monoclinic TbCeNa2Se4 (P2/m) | r2SCAN+rVV10 | net magnetic moment excluding Tb 4f moments 1 μB per formula unit | magnetization μ_0M (Tb-4f moments not included) 0.055 T